Pt2NiCu3 in C2/m, (100) surface, 11.7 Å film by DFT (r2SCAN) -> work function Φ 4.81 eV
Ga2Ni4TaSc in P-6m2, #187 by hybrid DFT (HSE06) -> density of electronic states g(E) within roughly 0.2 eV on either side of the Fermi level 0.479 states/eV per atom
LaCuSi2 in Cmcm by DFT (r2SCAN) -> La 5d orbital occupancy per atom 2.3, occupied La 5d band center relative to the Fermi level -2.91 eV, La 4f orbital occupancy per atom 0.2, occupied La 4f band center relative to the Fermi level -2.04 eV, Cu 3d orbital occupancy per atom 9.6, occupied Cu 3d band center relative to the Fermi level -4.04 eV
ordered CdSn0.5Ge0.5P2 (100) surface in I-4, #82, 5.8 Å thick film by DFT (r2SCAN) -> CBM depth below vacuum 3.87 eV